trigonal Cd2PbAs2 (P-3m1, No. 164) / r2SCAN+rVV10 / E above hull 0.0 meV atom⁻¹ / energy of cohesion 2.54 eV/atom / N(EF) 0.009 per eV per atom / γ_band 0.10 mJ/(mol K²) / mass density 7.74 g/cm³ / DFT+SOC formation energy -0.131 eV/atom
TiNiZnAl (F-43m) / DFT (r2SCAN) / E above hull 65 meV atom⁻¹ / energy of cohesion 4.04 eV/atom / N(EF) 0.46 per eV per atom / γ_band 4.32 mJ/(mol K²) / mass density 6.14 g/cm³
orthorhombic Ca3Mg2Ag (Cmmm, No. 65) / DFT (r2SCAN) / E above hull 54 meV atom⁻¹ / energy of cohesion 2.22 eV/atom / N(EF) 0.82 per eV per atom / γ_band 11.64 mJ/(mol K²) / mass density 2.64 g/cm³
orthorhombic La5Au2Ge2 (Cmce, No. 64) / DFT (r2SCAN) / E above hull 66 meV atom⁻¹ / energy of cohesion 4.65 eV/atom / N(EF) 0.78 per eV per atom / γ_band 16.65 mJ/(mol K²) / mass density 7.85 g/cm³ / DFT+SOC formation energy -0.856 eV/atom